Calculated properties

formula; space group; method; remark; total magnetic moment per formula unit [μB]
Ba2LaAgHf4O12; Pm, no. 6; DFT-r2SCAN; -; 0.00
FeCrSiO5; C2/c, no. 15; r2SCAN+U; -; 2.0
NpSbSe; P4/nmm; DFT (LDA); another spin order may be lower; 3.72
Na2PbPuSe4; P2/m, no. 10; r2SCAN+rVV10; -; 0.00
cadmium hypophosphite; C2/c, no. 15; r2SCAN+rVV10; -; 0.00
ScInTe3; R3m, no. 160; optB86b-vdW; -; 0.00
Ca3Al2P4; C2/c; DFT-r2SCAN; -; 0.00
BiOI; Pnma; r2SCAN+rVV10; -; 0.00
Ag2CuRu; I-4m2, no. 119; DFT-r2SCAN; another spin order may be lower; 1.91
CsK2ZrCl8; P2/m, no. 10; r2SCAN+rVV10; -; 0.00
RbAu4Zn4; I4/m, no. 87; DFT-r2SCAN; -; 0.00
Fe5Co3Mn2; P4/mmm, no. 123; WC; another spin order may be lower; 18.61
Nd3WO6(BO3); P63; DFT-r2SCAN; 4f moments left out; 0.00
CoNb4SiTe4; Ibam, no. 72; optB88-vdW; -; 0.00
MnScTaO5; Cmc2_1, no. 36; DFT-PBE; -; 0.00
KZnSb; P6_3/mmc, no. 194; HSEsol; -; 0.00